{"formula": "Hf1 N5 Nb2 V2", "sg": "I4mm", "xc": "DFT (PBEsol)", "unit-cell volume [Å³]": 200.8, "number of atoms in the cell": 20, "volume per atom [Å³]": 10.04}